Simulation summary

Task: estimate the r²SCAN+U result for MnAgSbO<sub>4</sub>F<sub>2</sub> (P2<sub>1</sub>/c).
Answer: density 6.16 g/cm³ and energy above competing phases 17 meV/atom

Task: estimate the r²SCAN+U result for Ba2SrY2Cu2PtO10 (C2/m).
Answer: density 6.73 g/cm³ and energy above competing phases -7 meV/atom

Task: estimate the r²SCAN result for MgVO2 (Fd-3m).
Answer: density 4.65 g/cm³ and cohesive energy 5.61 eV/atom

Task: estimate the r²SCAN result for AlCaLiN<sub>2</sub> (P-1).
Answer: density 2.98 g/cm³, energy above competing phases 16 meV/atom and cohesive energy 4.58 eV/atom